r2SCAN gives hexagonal AgLa5Si3 in P-62m, #189 an electronic density of states at the Fermi level N(E_F) of 0.41 per eV per atom.
HSE06 predicts that the rhombohedral barium carbodiimide (11-20) surface in R-3c, #167 (terminated by 2 N over Ba2C2, from the bulk band edges) has a CBM depth below vacuum of 1.54 eV.
PET-OMat-S (machine-learned potential) predicts that Ca2AsH in P4/nmm has a C44 of 29.20 GPa, a Poisson's ratio (Hill) of 0.211, a longitudinal wave velocity of the polycrystalline aggregate of 5.355 km s⁻¹, an aggregate shear-wave velocity V_S of 3.240 km s⁻¹ and a Debye temperature from elastic wave velocities of 391.4 K.
r2SCAN gives orthorhombic FeNi5 in Amm2, #38 a K_0 of 213 GPa.
r²SCAN+rVV10 gives triclinic HgC12N6H8Cl2 in P-1, #2 an elastic stiffness C24 of 2.6 GPa, an elastic stiffness C25 of -0.7 GPa, an elastic stiffness C26 of 0.2 GPa, an elastic stiffness C34 of 1.8 GPa, an elastic stiffness C35 of -1.9 GPa and an elastic stiffness C36 of -1.9 GPa.
r2SCAN predicts that monoclinic Bi4MnS7 in C2/m, #12 has a VBM-referenced center of mass of the occupied S 3p partial DOS of -2.71 eV.
r²SCAN with HSE06's shift gives amorphous Ga15Si13Sb41Te31 (remark: a learned potential made the glass; this method failed a lab check: Tauc gap, between like materials) a calculated E_g (Tauc) of 0.505 eV.
r2SCAN gives MgRhCuGa in Pmmm an optical dielectric constant (real part, 633 nm) of -3.4 and an imaginary part of the relative permittivity at 633 nm of 7.0.
r2SCAN gives the orthorhombic magnesium dihydride (001) surface in Cmce, #64 a surface ionization energy of 6.85 eV.
HSE06 predicts that rhombohedral AgNiSe2 in R-3m, #166 has a calculated bandgap energy of 0.00 eV.
r²SCAN+rVV10 predicts that trigonal Br6Li2Ru in P-31m, #162 has a Bader partial charge averaged over Li sites of 0.90 e, a Bader partial charge averaged over Ru sites of 1.11 e and a Bader partial charge averaged over Br sites of -0.49 e.
r2SCAN gives tetragonal Ga2Th in I41/amd, #141 a Th-6d N(E_F) per eV per Th atom of 0.17, a Th-5f N(E_F) per eV per Th atom of 0.10, a Ga-4s N(E_F) per eV per Ga atom of 0.008 and a Ga-4p N(E_F) per eV per Ga atom of 0.048.
r2SCAN gives orthorhombic C2SbZr4 in Cmcm, #63 a worst-axis resistivity scaling figure of merit ρ_0 × λ of 52.3 ×10⁻¹⁶ Ω m².
r²SCAN+rVV10 gives rhombohedral Au2Ir2Te5 in R3m, #160 a net spin moment of 0.00 μB per atom.
r2SCAN gives olivine iron thiosilicate a band gap pressure coefficient of -24.3 meV/GPa, a calculated ∂E_g/∂(ln V) of 1.69 eV, a calculated change in the smallest direct energy gap per unit volumetric strain of 0.99 eV, a d(log moment)/d(log volume) of 0.22 and a bulk modulus under hydrostatic loading of 69.5 GPa.
r2SCAN gives Re2Al2GeSi in Amm2 a volume per atom of 13.9 Å^3/atom.